compound, symmetry, theory, result
Sn1 Te5 Y6, C2/m, r2SCAN+rVV10, resistivity times mean free path along worst axis 21.2 ×10⁻¹⁶ Ω m²
IrSb, P63/mmc, r2SCAN meta-GGA, resistivity times mean free path along worst axis 10.4 ×10⁻¹⁶ Ω m²
Ga2 In1 Pd7, I4/mmm, r2SCAN meta-GGA, resistivity times mean free path along worst axis 20.0 ×10⁻¹⁶ Ω m²
Ge1 N2 Si1 Ti4, P-6m2, r2SCAN meta-GGA, resistivity times mean free path along worst axis 26.4 ×10⁻¹⁶ Ω m²
Ca2 Ni2 O5, Pbam, r2SCAN+U, resistivity times mean free path along worst axis 92.4 ×10⁻¹⁶ Ω m²; spin polarisation of current 100 %
Mo1 Ta1 Zr2, P4mm, r2SCAN meta-GGA, resistivity times mean free path along worst axis 14.6 ×10⁻¹⁶ Ω m²
Ag1 Sr2 Zn1, Amm2, r2SCAN meta-GGA, resistivity times mean free path along worst axis 28.0 ×10⁻¹⁶ Ω m²
Au1 Ge1 N2 Ti4, P-6m2, r2SCAN meta-GGA, resistivity times mean free path along worst axis 48.5 ×10⁻¹⁶ Ω m²